Task: estimate the DFT-PBEsol result for K<sub>8</sub>SeTe<sub>3</sub> (space group Pm-3m).
Answer: volume of the conventional unit cell 508.2 Å³, number of formula units Z 1 and volume per atom 42.35 Å³

Task: estimate the HSE06+D3 result for HgI<sub>6</sub>W (space group P-1).
Answer: unit cell volume (Z = 2) 548.0 Å³

Q: What does DFT-r2SCAN give for Ag<sub>6</sub>GeO<sub>8</sub>Se (space group I4<sub>1</sub>/amd)?
A: The cell volume V (Z = 4) is 919.0 Å³.

Q: What does DFT-r2SCAN give for AlO<sub>6</sub>Sc<sub>2</sub>Y (space group R3)?
A: The conventional cell volume (hexagonal axes) is 371.5 Å³, the number of atoms in the cell is 30 and the volume per atom is 12.38 Å³.

Q: What does DFT-r2SCAN give for In<sub>2</sub>Mg<sub>2</sub>Se<sub>5</sub> (space group P-3m1)?
A: The unit cell volume is 236.3 Å³, the number of atoms in the cell is 9 and the volume per atom is 26.26 Å³.

Q: What does DFT-r2SCAN give for Ga<sub>5</sub>Ge<sub>2</sub>Rh<sub>3</sub> (space group I-43m)?
A: The volume of the unit cell is 654.0 Å³ and the number of atoms in the cell is 40.

Q: What does EAM (force field) give for AlMoTi<sub>2</sub> (space group Fm-3m)?
A: The unit cell volume is 280.1 Å³, the number of formula units Z is 4 and the volume per atom is 17.51 Å³.

Q: What does DFT-PBEsol give for BeHg<sub>4</sub>SSe<sub>4</sub> (space group R3m)?
A: The unit-cell volume (hexagonal axes, Z = 3) is 768.8 Å³.

Q: What does vdW-DF-cx give for tin diselenide (SnSe<sub>2</sub>) (space group R-3m)?
A: The volume of the unit cell (hexagonal axes) is 246.5 Å³, the number of formula units Z is 3 and the volume per atom is 27.39 Å³.

Q: What does rev-vdW-DF2 give for AsS<sub>2</sub> (space group P-3m1)?
A: The unit-cell volume is 60.44 Å³ and the number of formula units Z is 1.

Task: estimate the DFT (LDA) result for tin(II) bromide (SnBr<sub>2</sub>) (space group P-3m1).
Answer: cell volume 94.40 Å³ and number of atoms in the cell 3

Q: What does rVV10 give for At<sub>2</sub>Pb (space group R-3m)?
A: The conventional cell volume (hexagonal axes, 18 atoms) is 814.3 Å³ and the volume per atom is 45.24 Å³.

Q: What does PET-OMat-S (machine-learned potential) give for CuGeSTe (space group R3m)?
A: The unit-cell volume (hexagonal axes, 12 atoms) is 239.8 Å³.

Task: estimate the DFT-PBEsol result for O<sub>8</sub>Pb<sub>5</sub>Sn (space group P4<sub>2</sub>2<sub>1</sub>2).
Answer: volume of the conventional unit cell (28 atoms) 504.6 Å³ and volume per atom 18.02 Å³

Task: estimate the DFT-HSE06 result for O<sub>8</sub>SrTiV<sub>2</sub> (space group P-3m1).
Answer: conventional cell volume (Z = 1) 175.0 Å³ and volume per atom 14.58 Å³

Q: What does SG4 give for NiSn<sub>8</sub> (space group P-62m)?
A: The unit cell volume is 219.1 Å³ and the number of atoms in the cell is 9.